DFT results

Q: What does r2SCAN give for AgHgPS4 (Pc)?
A: The volume of the conventional unit cell is 312.8 Å³ and the number of formula units Z is 2.

Task: estimate the LAK result for bismuth oxyiodate (Pca2_1).
Answer: cell volume (Z = 4) 379.2 Å³

Q: What does GFN1-xTB (tight binding) give for Al8P3As5 (R3m)?
A: The conventional cell volume (hexagonal axes) is 1033 Å³ and the number of formula units Z is 3.

Q: What does r2SCAN give for Zr4Ti2TaBi (Amm2)?
A: The conventional cell volume (16 atoms) is 338.3 Å³.